BaNiCr<sub>2</sub>O<sub>8</sub> (space group R-3) by r2SCAN+U → net moment 0.17 μB/atom
Ag<sub>2</sub>Zn<sub>5</sub>Ga<sub>5</sub> (space group C2/m) by DFT (r2SCAN) → volume 16.6 Å³/atom
KPrO<sub>2</sub>(0001) [R-3m]/Rb<sub>2</sub>SnCl<sub>6</sub>(111) [Fm-3m] by r2SCAN+rVV10 → work of separation 0.36 J/m², shortest distance across 3.19 Å, interface dipole -2.51 eV
HfNi4Ag (space group F-43m) by DFT (r2SCAN) → permittivity at 633 nm (ε1) -13, permittivity at 633 nm (ε2) 23
Tl<sub>2</sub>HfSe<sub>3</sub> (space group P2<sub>1</sub>/m) by r2SCAN+rVV10 → rms displacement at 298 K (Tl, a) 0.166 Å, rms displacement at 298 K (Tl, b) 0.160 Å, rms displacement at 298 K (Tl, c) 0.160 Å, rms displacement at 298 K (Hf, a) 0.107 Å, rms displacement at 298 K (Hf, b) 0.092 Å, rms displacement at 298 K (Hf, c) 0.109 Å
V2W3Al (space group C2/m) by DFT (r2SCAN) → mean Bader basin volume (V) 11.7 Å³, mean Bader basin volume (W) 18.5 Å³, mean Bader basin volume (Al) 10.4 Å³
LiAg<sub>2</sub>PS<sub>4</sub> (space group I-42m) by hybrid DFT (HSE06) → calculated band gap 2.77 eV
Mo4S7 (space group Pm) by r2SCAN+rVV10 → density 4.88 g/cm³, energy above competing phases 60 meV/atom, cohesive energy 5.03 eV/atom